| Compound | Symmetry | Functional | Result |
|---|---|---|---|
| cubic RhPdSi | F-43m | PBEsol | conventional cell volume (12 atoms) 174.5 Å³ |
| cubic CaAu2Cd | Fm-3m | PBEsol | conventional cell volume (Z = 4) 325.3 Å³; volume per atom 20.33 Å³ |
| tetragonal Bi2O2Se | I4/mmm | HSEsol | conventional cell volume (Z = 2) 178.5 Å³; volume per atom 17.85 Å³ |
| cubic WSTe | F-43m | PBEsol | conventional cell volume 1047 Å³; number of formula units Z 16 |
| tetragonal ordered PbZr0.5Ti0.5O2S | I4mm | PBE | conventional cell volume 365.6 Å³; number of atoms in the cell 20 |
| Ga2Se3 | I41md | r2SCAN | conventional cell volume 563.2 Å³; number of formula units Z 4 |
| Ho2Mn15In2 | R-3m | PBE | conventional cell volume (hexagonal axes, 57 atoms) 810.0 Å³; volume per atom 14.21 Å³ |
| monoclinic Cs4SiGeS6 | Cm | PBEsol | conventional cell volume 788.3 Å³; number of formula units Z 2 |
| CrC6O6 | Pnma | PBEsol | conventional cell volume 953.7 Å³; number of formula units Z 4 |
| tetragonal Cs2PbCl2At2 | I4/mmm | HSE12s | conventional cell volume 646.9 Å³; number of atoms in the cell 14; volume per atom 46.21 Å³ |
| orthorhombic ordered Rb0.5Na0.5MgF3 | Amm2 | r2SCAN | conventional cell volume 252.0 Å³; number of atoms in the cell 20; volume per atom 12.60 Å³ |
| trigonal SrMn2Sb2 | P-3m1 | PBE | conventional cell volume (Z = 1) 137.7 Å³; volume per atom 27.54 Å³ |
| CsRbO | Pnma | r2SCAN | conventional cell volume 313.9 Å³; number of atoms in the cell 12; volume per atom 26.16 Å³ |
| orthorhombic Ag5Pt5Sn2 | Pmmm | SevenNet-0 (machine-learned potential) | conventional cell volume (Z = 1) 210.8 Å³ |
| orthorhombic Nb2Ru | Fmmm | PBEsol | conventional cell volume (12 atoms) 194.2 Å³ |
| cubic Cu4SO | P-43m | PBE | conventional cell volume 98.19 Å³; number of formula units Z 1 |
| monoclinic In10AlGaP12 | Cm | r2SCAN | conventional cell volume (48 atoms) 1189 Å³ |
| TiCuInAl | P4mm | PBE | conventional cell volume (Z = 1) 66.03 Å³ |
| hexagonal CsNiCl3 | P6_3/mmc | PBEsol | conventional cell volume (Z = 2) 254.2 Å³ |
| tetragonal HfTiSi | P4/nmm | AM05 | conventional cell volume (6 atoms) 100.1 Å³ |
| Al4PSb3 | Pmm2 | PBE+D3(BJ) | conventional cell volume 214.0 Å³; number of formula units Z 1; volume per atom 26.75 Å³ |
| Sn2SSeTe2 | P3m1 | rVV10 | conventional cell volume 171.3 Å³; number of atoms in the cell 6 |
| orthorhombic YbCeSe3 | Cmcm | PET-OMat-S (machine-learned potential) | conventional cell volume (Z = 4) 533.0 Å³ |
| tetragonal Os4Be2Si3 | I4/mmm | r2SCAN | conventional cell volume (Z = 2) 213.5 Å³; volume per atom 11.86 Å³ |
| trigonal Lu2IrO6 | P312 | r2SCAN | conventional cell volume (9 atoms) 115.3 Å³ |
| K3RbCr2O8 | P-3m1 | PET-OMat-S+D3(BJ) (machine-learned potential) | conventional cell volume (14 atoms) 263.8 Å³; volume per atom 18.84 Å³ |
| K3Rb3H4F2 | C2 | PET-MAD-S 1.6 (machine-learned potential) | conventional cell volume 549.8 Å³; number of formula units Z 2 |
| Ge5SiN8 | I-4 | PET-MAD-S 1.6 (machine-learned potential) | conventional cell volume 306.1 Å³; number of atoms in the cell 28; volume per atom 10.93 Å³ |
| tetragonal NiO | P4_2/mmc | PET-OMAD-S (machine-learned potential) | conventional cell volume (4 atoms) 38.08 Å³; volume per atom 9.520 Å³ |
| orthorhombic Hf2SiGeO8 | C222 | PBEsol | conventional cell volume 282.5 Å³; number of formula units Z 2; volume per atom 11.77 Å³ |
| rhombohedral Ag2SnWS6 | R3 | PBE | conventional cell volume (hexagonal axes) 636.9 Å³; number of formula units Z 3 |
| hexagonal TaAs | P6_3/mmc | PBEsol | conventional cell volume (4 atoms) 67.98 Å³ |